Calculated properties

orthorhombic Nb5 Si6 Ti5 in Amm2
functional: DFT (r2SCAN)
unscreened intraband plasma energy: 2.27 eV
minimum unscreened plasma energy over polarizations: 1.56 eV
ħω of the lowest plasmon: 19.42 eV
solar absorptivity of the opaque material: 44 %
daylight transmittance of a 10 nm film: 19 %
hyperbolic window width: 0.00 eV

a-Ge0.13Sb0.08Te0.79
functional: r2SCAN+rVV10
remark: a learned potential made the glass; this method failed its lab check; its conductivities tend to be low
Allen-Feldman thermal conductivity at 600 K: 0.137 W/(m·K)

(10-11)-oriented rhombohedral Fe3 Rh4 Zn1 surface in R-3m, terminated by half a plane of Zn, with Rh beneath
functional: DFT (r2SCAN)
magnetic moment within the atomic spheres of the uppermost Rh atoms: 1.04 Bohr magnetons
magnetic moment within the atomic spheres of the uppermost Fe atoms: 3.45 Bohr magnetons

KSnSb in P63mc
functional: r2SCAN+rVV10
mean on-site force constant Φii of K: 26 N/m
mean on-site force constant Φii of Sn: 99 N/m
mean on-site force constant Φii of Sb: 102 N/m

rhombohedral Al4 As2 P1 Sb1 in R3m
functional: DFT (r2SCAN)
lowest zone-center optical phonon frequency (negative if imaginary): 52.64 1/cm

ZrWSi in Pnma
functional: DFT (r2SCAN)
interband part of Im ε(ω) at a photon energy of 3 eV: 15
interband part of Im ε(ω) at a photon energy of 5 eV: 11

amorphous Ge35As17Se48
functional: r2SCAN+rVV10
remark: a learned potential made the glass
harmonic specific heat at 500 K: 0.321 J/(g K)
harmonic specific heat at 600 K: 0.323 J/(g K)

hexagonal Al3 In2 La3 Rh1 in P-62m
functional: DFT (r2SCAN)
abs. cross section per particle volume (small sphere in water, 400–700 nm): 15 μm²/μm³
abs. cross section per particle volume (small sphere in water, 700–1350 nm): 5.3 μm²/μm³